First-principles data

| crystal | space group | method | remark | result |
|---|---|---|---|---|
| Cu3Nb2O8 | P-1 | harmonic phonons (r2SCAN, with PBEsol+U's Born charges) | - | ratio of the frequencies just above and just below the lowest phonon gap in r2SCAN (1 for a gapless spectrum) 1.01; zero-point energy EZP from r2SCAN phonons 65.8 meV per atom; vib. entropy (298 K, r2SCAN) 256 J/(mol K); molar heat capacity at constant volume at 298 K (harmonic, r²SCAN) 250 J/(mol K) |
| TaWCo4 | P-3m1 | PBEsol+DMFT | - | Sommerfeld coefficient γ 28.992 mJ/(mol K²) |
| Ta5FeRu4 | P4/mmm | r²SCAN | - | energy above the ground-state hull 49 meV per atom; cohesive energy of the solid 7.28 eV atom⁻¹; DOS(EF) 0.56 per eV per atom; γ_band 13.3 mJ/(mol K²); mass per unit volume 14.6 g cm⁻³; formation energy with SOC -0.327 eV atom⁻¹ |
| Hf2CrCd | P4/mmm | PBEsol+DMFT | - | Sommerfeld coefficient γ 8.880 mJ/(mol K²) |
| ZrNi3Zn2 | P-3m1 | r²SCAN | - | energy above the ground-state hull 61 meV per atom; cohesive energy of the solid 4.08 eV atom⁻¹; DOS(EF) 0.53 per eV per atom; γ_band 7.56 mJ/(mol K²); mass per unit volume 8.39 g cm⁻³ |
| a-In0.41Sn0.23Ga0.19W0.17O1.87 | - | r2SCAN+rVV10 | a learned potential made the glass | phonon entropy at 300 K 2.51 k_B per atom; zero-point energy (ZPE) 67.8 meV per atom |
| Zr2Ru4Ga3 | C2/m | r²SCAN | - | energy above the ground-state hull 65 meV per atom; cohesive energy of the solid 5.55 eV atom⁻¹; DOS(EF) 0.39 per eV per atom; γ_band 8.19 mJ/(mol K²); mass per unit volume 9.49 g cm⁻³ |
| Ca6Mg3Al | P2_1/m | r²SCAN | - | energy above the ground-state hull 51 meV per atom; cohesive energy of the solid 2.20 eV atom⁻¹; DOS(EF) 0.74 per eV per atom; γ_band 17.4 mJ/(mol K²); mass per unit volume 1.76 g cm⁻³ |
| TaNb3N4 | P-6m2 | a learned potential, quasi-harmonic to first order, at constant pressure, without any electrons' part, on a structure that the potential relaxed and DFT didn't | - | heat capacity at constant pressure at 300 K by a learned potential 145.6 J/(mol K) |
| Sc3Ag2Zn | P4/mmm | r²SCAN | - | energy above the ground-state hull 0.0 meV per atom; cohesive energy of the solid 3.53 eV atom⁻¹; DOS(EF) 0.69 per eV per atom; γ_band 9.84 mJ/(mol K²); mass per unit volume 5.93 g cm⁻³ |
| α-OsP4 | P2_1/c | PET-OMAD-S (machine-learned potential) | - | lowest optical phonon frequency at Γ (imaginary shown as negative) 142.0 cm^-1; direction-averaged CLTE at 300 K 5.517 ×10⁻⁶ K⁻¹; Gruneisen gamma at 300 K 1.208; Cp (300 K) 102.45 J/(mol K); entropy (298.15 K) 100.20 J/(mol K) |
| BaCuVS3 | Cmcm | r²SCAN | - | energy above the ground-state hull 21 meV per atom; cohesive energy of the solid 4.65 eV atom⁻¹; DOS(EF) 0.08 per eV per atom; γ_band 1.14 mJ/(mol K²); mass per unit volume 4.77 g cm⁻³ |